Task: estimate the HSE06 with spin–orbit coupling result for electrons in InAsS4 (space group I-4).
Answer: peak thermoelectric power factor per relaxation time at 600 K for a thermopower magnitude of 100 μV/K or more 9.7 ×10¹⁰ W/(m K² s)

Q: What does r2SCAN with spin–orbit coupling give for conduction electrons in SrAgBi (space group P6_3/mmc) (remark: The undoped crystal's own electrons and holes change the coefficient by 10 μV/K or more up to 10²⁰ per cm³ at 300 K, up to 10²⁰ at 600 K and up to 10²⁰ at 900 K, and the second set's often at heavier doping and lower temperature too. Those values hang on the overlap, and on giving electrons and holes the same relaxation time. r2SCAN can close a real gap)?
A: The peak thermoelectric power factor per relaxation time at 300 K for a thermopower magnitude of 100 μV/K or more is 17 ×10¹⁰ W/(m K² s).

Task: estimate the HSE06 with spin–orbit coupling result for conduction electrons in Cs3TiF7 (space group P4/mbm) (remark: The electrons are so heavy that they may hop rather than move in bands, which the calculation assumes).
Answer: (PF/τ)_max (300 K) 1.1 ×10¹⁰ W/(m K² s), (PF/τ)_max (600 K) 0.63 ×10¹⁰ W/(m K² s) and (PF/τ)_max (900 K) 0.43 ×10¹⁰ W/(m K² s)

Task: estimate the r2SCAN with spin–orbit coupling result for hole transport in CsCl-type ruthenium monosilicide (remark: The undoped crystal's own electrons and holes change the coefficient by 10 μV/K or more up to 10²⁰ per cm³ at 300 K, up to 10²¹ at 600 K and up to 10²¹ at 900 K, and the second set's often at heavier doping and lower temperature too. Those values, of which some even have their sign reversed, hang on the overlap, and on giving electrons and holes the same relaxation time. HSE06 gives these bands no gap).
Answer: (PF/τ)_max (300 K) 1.1 ×10¹⁰ W/(m K² s), (PF/τ)_max (600 K) 0.25 ×10¹⁰ W/(m K² s) and (PF/τ)_max (900 K) 0.013 ×10¹⁰ W/(m K² s)

Q: What does r2SCAN with spin–orbit coupling give for electrons in TlZrF5 (space group P21/c)?
A: The (PF/τ)_max (300 K) is 11 ×10¹⁰ W/(m K² s), the (PF/τ)_max (600 K) is 27 ×10¹⁰ W/(m K² s) and the (PF/τ)_max (900 K) is 37 ×10¹⁰ W/(m K² s).

Q: What does r2SCAN with spin–orbit coupling give for conduction electrons in In7AlSb8 (space group F-43m) (remark: The undoped crystal's own electrons and holes change the coefficient by 10 μV/K or more up to 10¹⁸ per cm³ at 600 K and up to 10¹⁸ at 900 K, and the second set's often at heavier doping and lower temperature too. Those values hang on the gap, and on giving electrons and holes the same relaxation time. r2SCAN usually makes a gap too narrow. HSE06 gives these bands a gap of 0.38 eV)?
A: The (PF/τ)_max (300 K) is 1.4 ×10¹⁰ W/(m K² s), the (PF/τ)_max (600 K) is 12 ×10¹⁰ W/(m K² s) and the (PF/τ)_max (900 K) is 30 ×10¹⁰ W/(m K² s).

Task: estimate the HSE06 with spin–orbit coupling result for holes in Mg2SeS (space group R-3m).
Answer: peak thermoelectric power factor per relaxation time at 600 K for a thermopower magnitude of 100 μV/K or more 17 ×10¹⁰ W/(m K² s)

Task: estimate the HSE06 with spin–orbit coupling result for electrons in kyanite (Al2SiO5) (space group P-1).
Answer: (PF/τ)_max (300 K) 2.7 ×10¹⁰ W/(m K² s), (PF/τ)_max (600 K) 7.4 ×10¹⁰ W/(m K² s) and (PF/τ)_max (900 K) 13 ×10¹⁰ W/(m K² s)